* CaRhSe₃ (Cmcm), ε_biax = +2% in the (001) plane: r²SCAN density of states within about 0.2 eV of the Fermi energy 0.591 states/eV per atom, elastic strain energy 5.482 meV per atom, mean in-plane stress σ∥ (positive = tensile) 2.003 GPa